First-principles data

At the rev-vdW-DF2 level, trigonal Ag2CuTi in P3m1 shows a cell volume (4 atoms) of 63.26 Å³ and a volume per atom of 15.82 Å³.
At the PET-MAD-S 1.6 (machine-learned potential) level, orthorhombic In3AlN2Sb2 in Pmm2 shows a cell volume of 176.3 Å³ and a number of atoms in the cell of 8.
At the r2SCAN+SOC level, rhombohedral Hg5Se3Te2 in R3m shows a cell volume (hexagonal axes, 30 atoms) of 946.6 Å³.
At the r2SCAN level, hexagonal YCo6Si6 in P6/mmm shows a cell volume (13 atoms) of 157.3 Å³.
At the SG4 level, tetragonal LiAlCl4 (lithium aluminum chloride) in I-4 shows a cell volume of 366.1 Å³ and a number of formula units Z of 2.
At the PET-OMat-S (machine-learned potential) level, cubic Sn (elemental tin) in Fm-3m shows a cell volume of 112.0 Å³ and a number of atoms in the cell of 4.
At the vdW-DF-cx level, tetragonal SrC2 (strontium dicarbide) in P4_2/mnm shows a cell volume (Z = 2) of 121.9 Å³.
At the r2SCAN+rVV10 level, orthorhombic Rb2CrF8 in Pnma shows a cell volume of 627.4 Å³ and a number of formula units Z of 4.
According to PBEsol, trigonal CsK2I3 in P-3m1 has a cell volume of 281.8 Å³ and a number of atoms in the cell of 6.
At the r2SCAN+rVV10 level, triclinic C11H11F5O3S in P-1 shows a cell volume (Z = 2) of 579.7 Å³.
According to PBEsol, tetragonal TaMoCo6 in P4/mmm has a cell volume (8 atoms) of 90.46 Å³ and a volume per atom of 11.31 Å³.
At the RPBE level, orthorhombic Hf3Ti3AuAl2 in Amm2 shows a cell volume (Z = 2) of 350.2 Å³.